Simulation summary

ScTiSbO6 [P-31c], O vacancy, in the growth that favours it most
functional: r2SCAN with HSE06 band edges
remark: further charges may be stable
energy of defect formation with the Fermi level at the gap centre: 1.24 eV

CaMgSi [Pnma], substitutional Tb on the Ca site, in the growth that favours it most
functional: r2SCAN with HSE06 band edges
energy of defect formation with the Fermi level at the gap centre: 0.36 eV

rock-salt BaO [Fm-3m], Co on Ba's site, in the growth that favours it most
functional: r2SCAN with HSE06 band edges
remark: further charges may be stable
energy of defect formation with the Fermi level at the gap centre: 1.58 eV

CaTiTeO6 [P312], Ca vacancy, in the growth that favours it most
functional: r2SCAN with HSE06 band edges
remark: further charges may be stable
energy of defect formation with the Fermi level at the gap centre: 3.89 eV

Cd3ZnO4 [Pmn21], Cd vacancy, site 2a at 0 0.16 0, in the growth that favours it most
functional: r2SCAN with HSE06 band edges
remark: further charges may be stable
energy of defect formation with the Fermi level at the gap centre: 4.31 eV

chalcopyrite InGaP2 [I-42d], P on In's site, in the growth that favours it most
functional: r2SCAN with HSE06 band edges
energy of defect formation with the Fermi level at the gap centre: 1.92 eV

CdZn4Te4S [Imm2], Te vacancy, site 4d at 0 0.1 0.3, in the growth that favours it most
functional: r2SCAN+rVV10 with HSE06 band edges
energy of defect formation with the Fermi level at the gap centre: 2.07 eV

NbS4 [C2/c], P on S's site, site 8f at 0.25 0.44 0.56, in the growth that favours it most
functional: r2SCAN+rVV10 with HSE06 band edges
energy of defect formation with the Fermi level at the gap centre: 1.99 eV

Ca5Bi3F [I4/mcm], Dy on Ca's site, site 4c at 0 0 0, in the growth that favours it most
functional: r2SCAN+rVV10 with HSE06 band edges
energy of defect formation with the Fermi level at the gap centre: 0.10 eV

Sr2CuO2Br [R-3m], Ce on Sr's site, in the growth that favours it most
functional: r2SCAN with HSE06 band edges
energy of defect formation with the Fermi level at the gap centre: 2.42 eV

YSc5N6 [C2/m], substitutional Mg on the Y site, in the growth that favours it most
functional: r2SCAN with HSE06 band edges
energy of defect formation with the Fermi level at the gap centre: 0.48 eV

zinc blende ZnS, substitutional Cu on the Zn site, in the growth that favours it most
functional: r2SCAN with HSE06 band edges
remark: further charges may be stable
energy of defect formation with the Fermi level at the gap centre: 0.08 eV

marcasite-type FeP2 [Pnnm], H in an interstitial position, in the growth that favours it most
functional: r2SCAN with HSE06 band edges
remark: further charges may be stable
energy of defect formation with the Fermi level at the gap centre: 1.44 eV

K3OI [Pm-3m], interstitial H, in the growth that favours it most
functional: r2SCAN+rVV10 with HSE06 band edges
remark: further charges may be stable
energy of defect formation with the Fermi level at the gap centre: 0.03 eV

anhydrite (CaSO4) [Cmcm], Cu in an interstitial position, in the growth that favours it most
functional: r2SCAN with HSE06 band edges
remark: further charges may be stable
energy of defect formation with the Fermi level at the gap centre: 3.08 eV

Li3Zn2SbO6 [C2/m], H in an interstitial position, in the growth that favours it most
functional: r2SCAN with HSE06 band edges
energy of defect formation with the Fermi level at the gap centre: 0.55 eV